Ti2C [Pnma] | DFT (r2SCAN) | r2SCAN-calculated adhesion work W_adh at the interface with GaN(10−10): 2.30 J m⁻² | GaN(10−10) interface energy σ_int from r2SCAN DFT: 1.76 J m⁻² | r2SCAN ratio of work of adhesion on GaN(10−10) to work of cohesion: 0.52